Compound, Space group, Case, Theory, Result, measured
BiAsO4, I41/a, -, vdW-DF-cx, crystal density 7.61 g/cc; energy above the convex hull of competing phases -150 meV atom⁻¹, "density = 7.64 g/cm³ (tetrarooseveltite, scheelite type, from X-ray cell)"
WC-type niobium(III) nitride, P-6m2, +1% biaxial strain in the (11-20) plane, PET-OMAD-S (machine-learned potential), lowest ω_opt(Γ) (< 0 if imaginary) 486.7 cm^-1, -
TiVC2, P4/mmm, -, DFT (PBEsol), bulk resistivity at room temperature 27.7 μΩ cm, -
rhombohedral thallium yttrium selenide TlYSe2, R-3m, temperature: 300, "Boltzmann equation in PET-MAD, on a structure that the potential relaxed and DFT didn't", "mean LTC at 300 K (phonon Boltzmann equation, machine-learned force field) 1.46 W/mK; largest eigenvalue of the κ_l tensor at 300 K (MLIP + BTE) 1.69 W/mK; MLIP-BTE phonon thermal conductivity at 300 K, minimised over all directions 1.00 W/mK; anisotropy factor κ_lat(max)/κ_lat(min) at T = 300 K from the BTE with MLIP force constants 1.69; mean phonon thermal conductivity κ_ph at 300 K for isotopically pure material (Boltzmann transport, machine-learned force field) 1.47 W/mK; mean relative phonon linewidth at 300 K (BTE, machine-learning potential) 3.8 %", -